Computed values

| Compound | Symmetry | System | Functional | Remark | Result |
|---|---|---|---|---|---|
| rhombohedral BaB2ZrO6 | R-3 | -1% biaxial strain parallel to (0001) | PBEsol | doubtful | hole effective mass mh* harmonically averaged over directions 4.757 m0 |
| monoclinic Y2AlVO7 | Cm | - | PBE | doubtful | hole effective mass mh* harmonically averaged over directions 4.913 m0 |
| tetragonal AlPSe4 | I-4 | - | SCAN | doubtful | hole effective mass mh* harmonically averaged over directions 0.829 m0 |
| zinc-blende AlAs | F-43m | -2.4% uniaxial strain along [110] | r²SCAN | - | hole effective mass mh* harmonically averaged over directions 0.278 m0; strain energy Es 5.156 meV atom⁻¹; longitudinal stress in uniaxial tension (+) or compression (−) -3.003 GPa |
| thortveitite-type Mg2As2O7 | C2/m | - | PBE | doubtful | hole effective mass mh* harmonically averaged over directions 1.354 m0 |
| rhombohedral CdInGaO4 | R3m | - | PBEsol | doubtful | hole effective mass mh* harmonically averaged over directions 0.910 m0 |
| cubic NaSbF6 | Fm-3m | at 6 GPa | PBEsol | doubtful | hole effective mass mh* harmonically averaged over directions 3.735 m0 |
| HfSiC2 | R3m | -2.4% biaxial strain in the (0001) plane | PBE | doubtful | hole effective mass mh* harmonically averaged over directions 1.150 m0 |
| GeSiC2 | P-4m2 | +1% uniaxial strain along [001], other dimensions held | vdW-DF-cx | - | hole effective mass mh* harmonically averaged over directions 0.403 m0; strain energy Es 1.182 meV atom⁻¹; longitudinal stress in uniaxial tension (+) or compression (−) 3.389 GPa |
| SrBaZr2O6 | P4/mmm | +2.25% shear strain between [001] and [100] | PBEsol | doubtful | hole effective mass mh* harmonically averaged over directions 1.207 m0 |
| tetragonal ordered Li2TiSn0.5Si0.5O5 | P-4m2 | - | WC | - | hole effective mass mh* harmonically averaged over directions 1.589 m0 |
| K2NiF4-type Ca2SiO4 | I4/mmm | +1% biaxial strain in the (110) plane | LDA | doubtful | hole effective mass mh* harmonically averaged over directions 1.074 m0 |